First-principles data

At the PBEsol level, Sb$_{2}$Ga$_{2}$YN$_{5}$ [I-4m2] shows a cell volume (20 atoms) of 302.5 Å³.
According to PET-OMat-S (machine-learned potential), FeBi$_{2}$F$_{8}$ [C2/m] has a cell volume (Z = 2) of 334.1 Å³.
At the SevenNet-0 (machine-learned potential) level, Na2TaNbO6 [R3] shows a cell volume (hexagonal axes) of 371.7 Å³ and a number of formula units Z of 3.
According to PBEsol, Co4NiAl3 [P4mm] has a cell volume of 92.62 Å³ and a number of atoms in the cell of 8.
At the vdW-DF2 level, RhAl2In [I-4m2] shows a cell volume of 142.3 Å³, a number of atoms in the cell of 8 and a volume per atom of 17.78 Å³.
At the r²SCAN level, Ba$_{2}$SrO$_{3}$ [Immm] shows a cell volume (12 atoms) of 238.9 Å³.
According to PBEsol, Ti2Cu3 [C2/m] has a cell volume (Z = 2) of 133.9 Å³.
At the PBEsol level, ScCu$_{2}$Zn [Fm-3m] shows a cell volume of 226.8 Å³, a number of formula units Z of 4 and a volume per atom of 14.18 Å³.
According to r²SCAN+U, RaCr(AsO$_{4}$)$_{2}$ [C2/m] has a cell volume of 349.9 Å³ and a number of formula units Z of 2.
According to r²SCAN+rVV10, Sr$_{2}$PdBe [R3m] has a cell volume (hexagonal axes) of 359.4 Å³ and a number of atoms in the cell of 12.
According to r²SCAN, ZrTaCo$_{4}$ [F-43m] has a cell volume (Z = 4) of 320.6 Å³.
According to HSE06, Mn$_{2}$AlSi [P4/mmm] has a cell volume (4 atoms) of 46.62 Å³.
At the r²SCAN level, V$_{7}$Ge [Pm-3] shows a cell volume (Z = 1) of 106.5 Å³ and a volume per atom of 13.31 Å³.
At the r²SCAN+D4 level, aluminium oxyhydroxide (AlO(OH)) [R3m] shows a cell volume (hexagonal axes) of 93.48 Å³, a number of formula units Z of 3 and a volume per atom of 7.790 Å³.
According to PBEsol, double perovskite LiBa$_{2}$ReO$_{6}$ has a cell volume (Z = 4) of 524.0 Å³.
According to PBEsol, Ti$_{4}$CNF$_{4}$ [P2/m] has a cell volume of 118.4 Å³ and a number of formula units Z of 1.
According to B3LYP, Rb$_{3}$Ti$_{3}$O(PO$_{4}$)$_{3}$(P$_{2}$O$_{7}$) [Pca2$_{1}$] has a cell volume (124 atoms) of 1763 Å³.
According to PBEsol, HgZnPt2F12 [P-1] has a cell volume of 205.8 Å³ and a number of atoms in the cell of 16.
According to r²SCAN, Rh18Zn10GeB8 [P4/mbm] has a cell volume of 896.9 Å³, a number of atoms in the cell of 74 and a volume per atom of 12.12 Å³.
According to PET-OMAD-S (machine-learned potential), Pb2SnS3 [Immm] has a cell volume (Z = 2) of 300.1 Å³.
At the PBEsol level, MnFe$_{2}$Pb$_{3}$ [Cmmm] shows a cell volume of 230.2 Å³ and a number of atoms in the cell of 12.
At the r²SCAN level, V$_{2}$Cu [Immm] shows a cell volume of 79.08 Å³, a number of formula units Z of 2 and a volume per atom of 13.18 Å³.
According to HSE06, Y$_{2}$PdAg [P4/mmm] has a cell volume of 91.44 Å³ and a number of atoms in the cell of 4.
According to HSE06, Y$_{2}$CoZnC [P4/mmm] has a cell volume (Z = 1) of 89.09 Å³.